DFT results

r2SCAN+rVV10 run on GaBi in Cmcm finished: unit cell volume (Z = 4) = 206.0 Å³, volume per atom = 25.75 Å³
r2SCAN+rVV10 run on Pb7Hg3S10 in C2/m finished: unit cell volume (40 atoms) = 1045 Å³
DFT (PBE) run on tetragonal ScAlN₂ in P4/mmm, no. 123 finished: unit-cell volume = 40.73 Å³, number of formula units Z = 1
SOGGA11 run on orthorhombic MoWRu₄Ni₄ in Amm2, no. 38 finished: volume of the unit cell = 266.9 Å³, number of formula units Z = 2, volume per atom = 13.34 Å³
MACE-MPA-0 (machine-learned potential) run on cubic Nb₈AlCr₃Mo₄ in Pm3̄m, no. 221 finished: cell volume (Z = 1) = 258.2 Å³
WC run on purple plague (AuAl₂) in Fm3̄m, no. 225 finished: unit cell volume = 217.8 Å³, number of atoms in the cell = 12, volume per atom = 18.15 Å³
DFT (PBE) run on hexagonal NaLiTe in P6̄2m, no. 189 finished: conventional cell volume (9 atoms) = 223.7 Å³
DFT (PBE) run on orthorhombic Ca₆SiGeO₂ in Imm2, no. 44 finished: unit cell volume = 425.0 Å³, number of atoms in the cell = 20
DFT (PBE) run on BaSrZr2O6 in Pmn21 finished: volume of the unit cell (20 atoms) = 293.0 Å³
r2SCAN meta-GGA run on LaCoNiGa5 in C2/c finished: unit cell volume = 537.9 Å³, number of formula units Z = 4
PET-OMat-S (machine-learned potential) run on rhombohedral Pt₃Cu₄ in R3m, no. 160 finished: cell volume (hexagonal axes, Z = 3) = 287.6 Å³
r2SCAN meta-GGA run on orthorhombic SrNi₅P₃ in Cmcm, no. 63 finished: unit cell volume = 482.8 Å³, number of atoms in the cell = 36, volume per atom = 13.41 Å³
PET-OMAD-S (machine-learned potential) run on K2AuBr4 in P4/mmm finished: cell volume (7 atoms) = 230.1 Å³
rev-vdW-DF2 run on zinc-blende GaN in F4̄3m, no. 216 finished: cell volume (8 atoms) = 92.91 Å³, volume per atom = 11.61 Å³
r2SCAN+U run on monoclinic Li₂₃AgMn₄Cl₃₂ in C2/m, no. 12 finished: volume of the conventional unit cell = 2212 Å³, number of atoms in the cell = 120
DFT-LDA run on monoclinic Pd₂HgFeO₄ in C2/m, no. 12 finished: unit cell volume (16 atoms) = 199.0 Å³